| Crystal | Space group | Method | Remark | Ba₂ZnO₂Cl₂–Ba₂ZnO₂Br₂ mixing energy (C2/m endmembers as reference) [meV/atom] |
|---|---|---|---|---|
| monoclinic Ba₂ZnO₂BrCl | Cm | TPSS | doubtful: it includes the strain energy of another functional's geometry | 3.624 |